Cd2TeS (P3m1) by r2SCAN and r2SCAN+rVV10 => electronic part of the relative permittivity (ε_el) 6.68, lattice contribution to the permittivity ε_latt 3.50, refr. index 2.58, birefringence 0.000, reflectance in the transparent region below the gap 0.195, electronic dipole polarizability 18.5 Å³ per formula unit
usovite-type Ba2CaCuFe2F14 by HSE06 hybrid DFT => electronic part of the relative permittivity (ε_el) 2.40, refr. index 1.55, birefringence 0.007, reflectance in the transparent region below the gap 0.046, electronic dipole polarizability 20.8 Å³ per formula unit
YO(NO3) (Pcca) by HSE06 hybrid DFT => electronic part of the relative permittivity (ε_el) 3.17, refr. index 1.78, birefringence 0.058, reflectance in the transparent region below the gap 0.079, electronic dipole polarizability 6.83 Å³ per formula unit
sarcopside-type Ni3(PO4)2 by r2SCAN+U and HSE06 => electronic part of the relative permittivity (ε_el) 3.16, lattice contribution to the permittivity ε_latt 3.18, refr. index 1.78, birefringence 0.090, reflectance in the transparent region below the gap 0.078, electronic dipole polarizability 13.9 Å³ per formula unit